Computed values

[r2SCAN+rVV10] C₂₈H₁₂F₄I₂N₂ [P-1]: cell volume V = 559.2 Å³, number of formula units Z = 1
[OFR2] Mg₃S₂Te₂Zn [Pmm2]: cell volume V (8 atoms) = 208.6 Å³
[MACE-MPA-0 (machine-learned potential)] C₆Nb₅ [P6₃/mcm]: cell volume V = 266.9 Å³, number of atoms in the cell = 22
[HSE06] Al3BAs2P2 [Fmm2]: cell volume V = 611.0 Å³, number of formula units Z = 4
[SCAN] L1₁-ordered CuPt: cell volume V (hexagonal axes, 6 atoms) = 79.88 Å³
[PBE] C₃TaTi₂ [Immm]: cell volume V (12 atoms) = 126.8 Å³
[r²SCAN] Al₃Ce₂Ni₂Si₅ [Cm]: cell volume V (24 atoms) = 393.3 Å³
[PET-OMat-S (machine-learned potential)] LiNaS₂Zn [I-4m2]: cell volume V (10 atoms) = 191.5 Å³
[r2SCAN+rVV10] In3GaSe2S2 [P3m1]: cell volume V = 213.8 Å³, number of formula units Z = 1
[HSE06] AsCaHZn [R-3m]: cell volume V (hexagonal axes) = 433.3 Å³, number of atoms in the cell = 24, volume per atom = 18.05 Å³
[r²SCAN] Ge₂MgO₇Sr₂ melilite: cell volume V = 355.4 Å³, number of formula units Z = 2
[r2SCAN+rVV10] Br₆InRbSr₂ [Pmn2₁]: cell volume V = 722.8 Å³, number of atoms in the cell = 20